First-principles data

## La$_2$CuSn$_6$ (No. 38)
r²SCAN results
remark: metallic, and in good metals electrons carry most of the heat
bulk/shear modulus ratio: 1.52
P-wave velocity V$_P$: 4.03 km s⁻¹
S-wave velocity V$_S$: 2.39 km s⁻¹
average elastic wave velocity v$_m$: 2.64 km s⁻¹
T$_D$: 262 K
minimum lattice thermal conductivity: 0.54 W/mK

## (0 1 0)-oriented arsenopyrite-type RuSbTe surface (No. 14), top layer SbTe, then 2 Ru
r²SCAN results
specific surface energy: 1.01 J m-2

## aluminum vanadate (No. 2), Cr substitutional on vanadium, Wyckoff site 2i, x = 0.48, y = 0.2, z = 0.38
r2SCAN with HSE06 band edges results
zero-phonon line (ZPL) for hole capture at q = 0: 2.47 eV
E$_{rel}$ (h⁺ capture at q = 0): 0.97 eV
average phonon energy ⟨ħω⟩ for hole trapping at a defect of charge 0: 92 meV
lower-bound Huang-Rhys factor for capture of a hole by the defect with charge 0: 10.6
classical activation barrier to radiationless hole capture at a centre of charge 0: 0.58 eV
E$_{em}$ (radiative h⁺ capture, initial charge 0): 1.50 eV

## AgAsO$_4$ (No. 15)
r²SCAN results
elastic tensor component C$_{44}$: 15.2 GPa
elastic tensor component C$_{55}$: 42.6 GPa
elastic tensor component C$_{66}$: 24.3 GPa
elastic tensor component C$_{15}$: -17.6 GPa
elastic tensor component C$_{25}$: 10.4 GPa
elastic tensor component C$_{35}$: -13.4 GPa

## Tl$_2$VBrCl$_5$ (No. 44)
r2SCAN+U+rVV10 results
distance between the nearest vanadium and chlorine atoms: 2.30 Å
distance between the nearest vanadium and bromine atoms: 2.51 Å
distance between the nearest thallium and bromine atoms: 3.40 Å
distance between the nearest thallium and chlorine atoms: 3.40 Å

## C$_8$H$_{11}$N$_3$O$_4$ (No. 4)
r2SCAN+rVV10 results
distance between the nearest hydrogen and nitrogen atoms: 1.01 Å
distance between the nearest hydrogen and oxygen atoms: 1.06 Å
distance between the nearest carbon and hydrogen atoms: 1.08 Å
distance between the nearest carbon and oxygen atoms: 1.23 Å
distance between the nearest carbon and nitrogen atoms: 1.34 Å

## Sc$_5$Mg$_2$Rh$_2$Pt (No. 127)
r²SCAN results
plasma energy: 2.56 eV
RMS Fermi velocity: 2.40 ×10⁵ m/s
interconnect figure of merit ρλ: 21.6 ×10⁻¹⁶ Ω m²
lowest Drude plasma frequency: 2.04 eV
largest intraband plasma frequency: 3.36 eV
resistivity × MFP along the best axis: 16.5 ×10⁻¹⁶ Ω m²

## vacancy-ordered double perovskite cesium zirconium chloride
r2SCAN+rVV10 results
energy above the hull (EAH): 0.0 meV/atom
E$_{coh}$ per atom: 4.11 eV per atom
ρ$_{calc}$: 3.45 g/cm³
experimental value: density = 3.33 g/cm³ (cubic)

## CsPuSnI$_6$ (No. 149)
r2SCAN+rVV10 results
total magnetic moment per atom: 0.56 μB per atom

## Al$_2$Se$_5$ (No. 87)
GGA-PBEsol results
volume: 23.6 Å^3/atom

## V$_2$Ru$_4$ZnSi (No. 129), SL with (m, n) = (2, 2)
GGA-PBEsol results
reflectance at 589 nm: 65.31 %
refractive index n (λ = 589 nm): 5.814
Im(ñ) at 589 nm: 4.539
refractive index n (λ = 193 nm): 1.136
Im(ñ) at 193 nm: 2.330

## Ba8AuN2 (C2/m, no. 12)
HSEsol results
near-Fermi-level density of states (DOS, window half-width ≈ 0.4 eV): 0.706 states/eV per atom
Hill-averaged shear modulus G$_H$: 2.75 GPa
Hill Young's modulus E$_H$: 7.43 GPa
ν$_{VRH}$: 0.348

## RbTlMn$_3$Te$_4$ (No. 55)
r2SCAN+rVV10 results
volume: 31.7 Å^3/atom

## β-gallium(III) selenide (No. 9)
r²SCAN results
number of 4s electrons per gallium atom in filled states: 1.0
band center ε_4s − E$_{VBM}$ of occupied Ga states: -7.22 eV
number of 4p electrons per gallium atom in filled states: 1.7
number of 4p electrons per selenium atom in filled states: 4.4
band center ε_4p − E$_{VBM}$ of occupied Se states: -2.63 eV

## CaLa$_4$P$_5$ (No. 71)
r2SCAN+rVV10 results
EFG tensor eigenvalue V$_{zz}$ for Ca: -0.38 ×10²¹ V/m²
EFG asymmetry parameter η at the Ca site: 0.86
abs(C$_Q$) for Ca: 0.378 MHz
frequency of the uppermost Ca NQR line: 0.075 MHz

## CuAl$_5$S$_8$ thiospinel, for T = 300 K
r²SCAN results
phononic part of the thermal conductivity: 7.9 W/mK
isotope-pure lattice thermal conductivity (LTC): 8.0 W/mK
polycrystalline lattice thermal conductivity (100 nm grain size): 4.2 W/mK
thermal diffusivity α (lattice only): 3.9 mm²/s
heat capacity at constant volume (C$_v$): 2.01 MJ/(m³ K)
heat-capacity-weighted mean anharmonic linewidth relative to frequency (%): 1.6

## TbCu4Ag (F-43m, no. 216)
r²SCAN results
elastic tensor component C$_{11}$: 182 GPa
elastic tensor component C$_{12}$: 90.6 GPa
elastic tensor component C$_{44}$: 40.0 GPa

## HfFe$_5$B$_2$ (No. 71)
r²SCAN results
formation energy from the elements: -0.29 eV per atom

## FrCuPuS3 (Cmcm)
HSE results
computed band gap: 1.23 eV

## (La$_x$Bi$_{1-x}$)$_2$Sn$_2$O$_7$ (x = 0.65) (No. 227), random solid solution
HSE results
remark: The cell didn't keep the structure that is given, since the atoms of one kind of site moved 0.21 Å together, so its values are those of a distorted form
computed fundamental gap including spin–orbit effects: 4.20 eV

## ilmenite-type LiNbO3 (R-3), Mn on Li's site
r2SCAN with HSE06 band edges results
remark: further charges may be stable
transition level ε(3+/2+) measured from the VBM: 2.27 eV
transition level ε(3+/2+) measured down from the CBM: 3.23 eV
transition level ε(2+/+) measured from the VBM: 2.66 eV
transition level ε(2+/+) measured down from the CBM: 2.84 eV
transition level ε(+/2-) measured from the VBM: 4.62 eV
transition level ε(+/2-) measured down from the CBM: 0.87 eV

## crystalline Hf3ZrN4 on amorphous HfSiO4 with 7 O/nm² between them
r2SCAN with HSE06 band edges results
remark: a learned potential made the glass; doubtful
p-SBH: 4.299 eV

## Y$_3$PN$_5$ (No. 140)
r²SCAN results
remark: has imaginary modes; without LO-TO splitting
ω$_{max}$(Γ): 963 cm-1

## Sr$_3$As (No. 166)
r2SCAN+rVV10 results
local magnetic moment on As: 0.05 μ_B